Calculated properties

| crystal | space group | case | theory | adsorption energy of whole H2O in r2SCAN [eV] |
|---|---|---|---|---|
| Hf15Pb6C10 | P-3m1 | (0001)-oriented surface | r²SCAN | -0.10 |